Calculations on tetragonal LaAu2Ge2 in #139 with r2SCAN+D4 yield a unit cell volume (10 atoms) of 207.3 Å³ and a volume per atom of 20.73 Å³.
Calculations on orthorhombic MnPd4H in #21 with r2SCAN meta-GGA yield a unit cell volume of 312.7 Å³ and a number of atoms in the cell of 24.
Calculations on SrSc2HfO6 in R-3 with DFT (PBEsol) yield a unit cell volume (hexagonal axes) of 415.7 Å³ and a number of formula units Z of 3.
Calculations on orthorhombic Fe2BiSbO8 in #71 with r2SCAN+rVV10 yield a volume of the conventional unit cell of 275.2 Å³, a number of atoms in the cell of 24 and a volume per atom of 11.47 Å³.
Calculations on tetragonal K2TaSbO6 in #123 with SevenNet-0 (machine-learned potential) yield a unit cell volume of 131.2 Å³ and a number of atoms in the cell of 10.
With DFT-LDA, we obtain for hexagonal CdYCu in #189 a conventional cell volume of 174.3 Å³ and a number of atoms in the cell of 9.
Calculations on rhombohedral KPbSeI in #160 with PET-MAD-S 1.6 (machine-learned potential) yield a unit-cell volume (hexagonal axes, 12 atoms) of 434.4 Å³ and a volume per atom of 36.20 Å³.
With SevenNet-0 (machine-learned potential), we obtain for orthorhombic Ba4NiBiO8 in #65 a unit-cell volume of 480.5 Å³, a number of formula units Z of 2 and a volume per atom of 17.16 Å³.
With r2SCAN+rVV10, we obtain for monoclinic RbCrCl3 in #15 a unit cell volume of 1028 Å³ and a number of formula units Z of 8.
With BEEF-vdW, we obtain for cubic Ti4C3N in #221 a unit cell volume (8 atoms) of 80.24 Å³.
With r2SCAN+rVV10, we obtain for monoclinic BeIn2I4 in #4 a unit cell volume of 505.7 Å³ and a number of atoms in the cell of 14.
With DFT (PBEsol), we obtain for BaPtGa in P213 a unit cell volume of 315.9 Å³ and a number of atoms in the cell of 12.
Calculations on tetragonal Zr4PtAg in #123 with r2SCAN meta-GGA yield a volume of the unit cell (6 atoms) of 124.1 Å³.
With r2SCAN+rVV10, we obtain for monoclinic GaAlS2 in #15 a unit cell volume of 1492 Å³ and a number of formula units Z of 16.
Calculations on BaIn2O4 in Pnma with r2SCAN meta-GGA yield a cell volume V of 397.6 Å³, a number of atoms in the cell of 28 and a volume per atom of 14.20 Å³.
With MACE-MPA-0 (machine-learned potential), we obtain for trigonal AlLuO3 in #164 a unit cell volume (10 atoms) of 108.7 Å³.
Calculations on trigonal ScLuO3 in #164 with MACE-MPA-0 (machine-learned potential) yield a volume of the unit cell of 119.4 Å³, a number of atoms in the cell of 10 and a volume per atom of 11.94 Å³.
With r2SCAN+rVV10, we obtain for tetragonal Y2IrC2 in #139 a conventional cell volume of 162.9 Å³, a number of atoms in the cell of 10 and a volume per atom of 16.29 Å³.
Calculations on hexagonal ScAlN2 in #187 with PET-OMat-S (machine-learned potential) yield a unit cell volume (4 atoms) of 47.79 Å³.
With r2SCAN meta-GGA, we obtain for orthorhombic Cs3RbBr4 in #65 a volume of the unit cell of 754.0 Å³, a number of formula units Z of 2 and a volume per atom of 47.12 Å³.
With r2SCAN meta-GGA, we obtain for Zr4InC2Sb in P-6m2 a unit cell volume (8 atoms) of 145.8 Å³ and a volume per atom of 18.22 Å³.
Calculations on orthorhombic SrTaCu2As3 in #62 with r2SCAN meta-GGA yield a cell volume V (28 atoms) of 627.5 Å³.
Calculations on Al2Cu in C2/c with HSE06 hybrid DFT yield a unit cell volume of 176.3 Å³ and a number of atoms in the cell of 12.
With DFT (PBEsol), we obtain for tetragonal SrAl2HfO6 in #123 a cell volume of 99.50 Å³, a number of formula units Z of 1 and a volume per atom of 9.950 Å³.